Computed values

LiNbO3-type FeGaO3 (R3c) | r2SCAN+U | spontaneous weak-ferromagnetic magnetisation μ_0M: 11.9 mT